| crystal | symmetry | theory | width of the hyperbolic region [eV] | average interband contribution to Im(ε) in the 800–2500 nm range |
|---|---|---|---|---|
| tetragonal PdNiSrAs2 | #119 | DFT-r2SCAN | 0.00 | 16 |